First-principles data

According to r²SCAN, Sc10Ge3As3 (P-62m) has a minimum Sc–As interatomic distance of 2.69 angstrom and a minimum Sc–Ge interatomic distance of 2.70 angstrom. At the HSE06 with spin–orbit coupling level, Si0.125Ge0.875/GaP0.3125Sb0.6875 on In0.25Ga0.75As(110) shows a band offset VBM(Si0.125Ge0.875) − VBM(GaP0.3125Sb0.6875) of -0.0144 eV, a calculated band gap E_g of Si0.125Ge0.875 of 0.392 eV and a calculated band gap E_g of GaP0.3125Sb0.6875 of 0.737 eV. According to r²SCAN+U, FeO (P42/mmc) has a maximum altermagnetic splitting ΔE_max of 1.97 eV, an average AM spin splitting of 0.636 eV and an energy by which the lowest altermagnetic ordering is favored over its best non-AM competitor of 3.3 meV per magnetic atom. At the r²SCAN level, ZrWN2 (P4/mmm, #123) shows an E_f of -0.84 eV per atom. According to B3LYP, NaScTi15O32 (Pmm2, #25) has an electronic dielectric constant of 3.73, a wavenumber of the lowest optical phonon at the Γ point of 58 1/cm and a highest zone-centre vibrational frequency including the LO shift of 892 1/cm. At the r²SCAN+rVV10 with HSE06 band edges level, the oxygen vacancy (VO) in C7H7NO6Sr (P-1, #2) (Wyckoff 2i, x = 0.35, y = 0.85, z = 0.47, at equilibrium with the decomposition phases) shows a defect formation energy of the +2 charge state for E_F at the valence band edge of -3.13 eV, a defect formation energy of the +1 charge state for E_F at the valence band edge of -0.34 eV and a defect formation energy of the 0 charge state for E_F at the valence band edge of 1.07 eV. At the r²SCAN level, Sm3NS3 (Pnma, #62) shows a ⟨q_Bader⟩(Sm) of 1.94 e, a ⟨q_Bader⟩(N) of -1.72 e and a ⟨q_Bader⟩(S) of -1.37 e. At the r²SCAN level, Zn2GeSiAs4 (I-42m, #121) (temp. 300 K) shows a κ_ph ∥ a of 25 W/mK, a lattice thermal conductivity along the b axis of 25 W/mK and a lattice thermal conductivity along [001] of 19 W/mK. According to r²SCAN+rVV10, C6H6NBr (P21/m, #11) has a magnitude of C_Q(Br) of 523 MHz and a highest ν_NQR(Br) of 262 MHz. According to r²SCAN, Sc2ZnAl5 (Pbam) has a G-modulus of 78.9 GPa, an elastic modulus (E) of 185 GPa, a Poisson's ratio of 0.17, a ρ_calc of 3.56 g/cm³, a bulk modulus (K) of 92.9 GPa and a universal anisotropy index A^U of 0.03. According to HSE06, strontium thioaluminate (SrAl2S4) (I422, #97) has a calculated direct band gap of 5.003 eV. According to LAK, K2AlF6 (P-3m1, #164) has a N(E) within ~0.2 eV of E_F of 1.396 states/eV per atom. According to r²SCAN, Cu2HgMnSe4 (I-42m, #121) has a site-resolved magnetic moment (Cu) of -0.25 μB, a site-resolved magnetic moment (Mn) of 3.85 μB and a site-resolved magnetic moment (Se) of -0.12 μB. At the r²SCAN level, a nanosheet of As4S3Te3 (biaxial in-plane strain ε = -1.5%) (remark: doubtful) shows an electron affinity of 5.00 eV. According to SevenNet-l3i5 (machine-learned potential), V2Pt3Zn (P4/mmm, #123) (under uniaxial strain of -0.75% in the [001] direction) has a frequency of the lowest Γ-point optical mode (negative values denote imaginary frequencies) of 61.82 1/cm. According to r²SCAN, Y3SnN (Cmcm, #63) has an electronic DOS at the Fermi energy of 0.55 per eV per atom. At the r²SCAN level, Ca2Sn3O8 (P63mc) (remark: signs depend on the cell's orientation) shows a r33 (ionic) of 1.46 pm/V, a r13 (ionic) of -0.23 pm/V and a r51 (ionic) of -0.16 pm/V. According to r²SCAN, KFeUS3 (Cmcm) has a cell volume per atom of 24.1 Å^3/atom. According to r²SCAN+rVV10, Rb3Tl2S4 (C2/c, #15) has a minimum Tl–S interatomic distance of 2.60 angstrom and a minimum Rb–S interatomic distance of 3.32 angstrom. At the PET-OMAD-S (machine-learned potential) level, CdCaTe2 (P4/mmm, #123) (remark: without LO-TO splitting) shows a top zone-centre optical mode of 191 1/cm. According to r²SCAN+SOC, In2Ga2AlAs5 (R3m, #160) has a cell volume per atom of 25.0 Å^3/atom. According to r²SCAN+U, CrHfNbO6 (P42nm, #102) (temp. 600 K) has a κ_ph ∥ a of 3.8 W/mK, a lattice thermal conductivity along the b axis of 3.8 W/mK and a lattice thermal conductivity along [001] of 4.7 W/mK. At the LAK level, GaAl3Sb3As (R3m, #160) shows an electron band mass of 0.09 mₑ. At the AM05 level, β-HgS (F-43m) shows a total-energy difference E − E_R3m of -0.57 meV/atom.